Simulation summary

Task: estimate the r2SCAN meta-GGA result for LiGe₂N₃ (No. 36).
Answer: temperature derivative of the conduction band minimum energy at 300 K without thermal expansion -0.25 meV/K, zero-point renormalization of the conduction band minimum at fixed lattice parameters -137 meV and conduction band edge shift at 300 K (fixed lattice) -177 meV

Task: estimate the r2SCAN meta-GGA result for BaZnO₂ (barium zincate) (No. 152).
Answer: temperature coefficient of the valence band edge at 300 K (fixed lattice) 0.46 meV/K, zero-point renormalization of the valence band maximum at fixed lattice parameters 239 meV and valence band edge shift at 300 K (fixed lattice) 321 meV

Q: What does r2SCAN meta-GGA give for Ba2MgB2S6 (C2/m)?
A: The temperature derivative of the conduction band minimum energy at 300 K without thermal expansion is -0.24 meV/K, the zero-point renormalization of the conduction band minimum at fixed lattice parameters is -95 meV and the conduction band edge shift at 300 K (fixed lattice) is -141 meV.

Task: estimate the r2SCAN meta-GGA result for SbB3O6 (C2).
Answer: temperature derivative of the conduction band minimum energy at 300 K without thermal expansion -0.57 meV/K, zero-point renormalization of the conduction band minimum at fixed lattice parameters -270 meV and conduction band edge shift at 300 K (fixed lattice) -383 meV